trigonal CrFeAs₂ (space group P3̄m1)
functional: LDA
remark: another spin order may be lower
magnetic moment: 2.49 μB per formula unit